Computed values

compound	symmetry	method	result
GaAl2BAs4	Amm2, no. 38	PBEsol	unit-cell volume 326.9 Å³; number of formula units Z 2
SrGe2S3	P-3m1	LDA	volume of the unit cell 127.7 Å³; number of formula units Z 1
ZnO	F-43m	vdW-DF2	cell volume (8 atoms) 104.4 Å³
SrGa2O4	P21/c, no. 14	r²SCAN	volume of the unit cell 803.6 Å³; number of formula units Z 8; volume per atom 14.35 Å³
GePSe	P-1, no. 2	HSE06+D3(BJ)	volume of the unit cell 131.5 Å³; number of atoms in the cell 6
t-Te	-	r²SCAN	unit-cell volume 108.3 Å³; number of atoms in the cell 3; volume per atom 36.10 Å³
Mg3Cd3Se2Te4	P3m1	PBEsol	cell volume (Z = 1) 376.8 Å³
Co2MnSn	Fm-3m	PBEsol	cell volume V 205.4 Å³; number of formula units Z 4
LaYCu2Sb4	P4mm, no. 99	PBEsol	cell volume (Z = 1) 183.7 Å³; volume per atom 22.96 Å³
Tl3AsSe2S	Cm, no. 8	PBE	cell volume (14 atoms) 438.4 Å³; volume per atom 31.32 Å³
WN	P63mc, no. 186	PBE	unit cell volume (Z = 2) 47.74 Å³; volume per atom 11.93 Å³
Li2Ag5In	I4/mmm, no. 139	r²SCAN	volume of the conventional unit cell 273.9 Å³; number of formula units Z 2